Simulation summary

| formula | symmetry | system | functional | result |
|---|---|---|---|---|
| RbTlGeOSe2 | C2/m | - | r2SCAN+rVV10 | electron density of states mass 2.1 m_e; effective density of conduction states at 300 K 7.4e+19 per cm³; distance to the next conduction band 0.60 eV; hole mass 0.70 m_e; hole density of states mass 4.0 m_e; effective density of valence states at 300 K 2e+20 per cm³ |
| Al2La8Zn | Immm, #71 | - | r2SCAN meta-GGA | quadrupole coupling size (Al) 4.34 MHz; highest NQR line (Al) 1.30 MHz |
| Br2HU | R3m, #160 | - | r2SCAN+rVV10 | formation energy -1.37 eV per atom |
| BeCd3S4 | I-42m, #121 | p-type transport | HSE06 + SOC | highest power factor over relaxation time (300 K) 17 ×10¹⁰ W/(m K² s); highest power factor over relaxation time (600 K) 51 ×10¹⁰ W/(m K² s); highest power factor over relaxation time (900 K) 78 ×10¹⁰ W/(m K² s) |